Calculations on a (3 1 0) slab of scandium hafnium carbide ScHf₄C₅ (I4/m, no. 87) with r²SCAN yield an E_surf of 1.81 J/m².